Calculated properties

MgScCuZn in P-43m, #215 was studied in SCAN (remark: doubtful: it includes the strain energy of another functional's geometry), where its ΔE vs. F-43m order equals 52.65 meV/atom.